Computed values

Sr2ZnAsP (Cmc2_1), at a temperature of 300 K | r2SCAN+rVV10 | phonon thermal conductivity in the a direction inside one 100 nm grain: 1.9 W/(m K) | single-grain lattice thermal conductivity κl (b axis, 100 nm grain): 0.71 W/(m K) | lattice thermal conductivity along the c axis within a single 100 nm grain: 1.2 W/(m K)
TiRuNi3Al3 (Amm2), +1.6% uniaxial strain along [100] | r2SCAN meta-GGA | electronic density of states near the Fermi level (within about 0.2 eV): 0.590 states/eV per atom | strain energy Es: 2.286 meV/atom | uniaxial stress σ (positive in tension): 4.026 GPa
Sc2CoRh (Fm-3m) | r2SCAN meta-GGA | real part of the relative permittivity at 633 nm: -2.2 | imaginary dielectric function ε2(633 nm): 21
Ca2Pd3P (R-3m) | r2SCAN meta-GGA | unscreened intraband plasma energy: 4.76 eV | minimum Drude plasma frequency over polarization directions: 4.08 eV | lowest bulk plasmon energy: 11.14 eV | −Re(ε)/Im(ε) at a wavelength of 633 nm: 0.58 | solar absorptance at zero transmittance: 37 % | visible light transmittance of a 10 nm film: 39 %
Ca2Ru2Ga3 (C2/m) | r2SCAN meta-GGA | unscreened intraband plasma energy: 3.40 eV | minimum Drude plasma frequency over polarization directions: 2.21 eV | lowest bulk plasmon energy: 14.31 eV | −Re(ε)/Im(ε) at a wavelength of 633 nm: 0.25 | solar absorptance at zero transmittance: 47 % | visible light transmittance of a 10 nm film: 35 %
InAl3P4 (P-43m) | r2SCAN meta-GGA | average total dielectric constant (electronic + ionic): 10.2 | average polar optical phonon energy ħω_po: 54 meV | average phonon energy: 35 meV
BeCd3S4 (P-43m) | GLLB-SC | theoretical bandgap energy: 3.18 eV
HgBF4 (C2/m) | r2SCAN+rVV10 | ΔE(VB1–VB2): 1.52 eV